Calculated properties

compound, symmetry, functional, average interband ε₂ between 800 and 2500 nm
intermetallic TiPt, #62, DFT-r2SCAN, 29
Sc3NiGe3 (scandium nickel germanide), #12, DFT-r2SCAN, 31
Sr2Cu3AgSb4 (strontium copper silver antimonide), #115, DFT-r2SCAN, 13
intermetallic CaMgAl3, #119, DFT-r2SCAN, 23
CuTa2Se5 (copper tantalum selenide), #63, r2SCAN+rVV10, 5.7
intermetallic SrCaMg, #107, DFT-r2SCAN, 21
Ti2NiZn, P4/mmm, DFT-r2SCAN, 35
intermetallic HfZr2Ni9, #123, DFT-r2SCAN, 20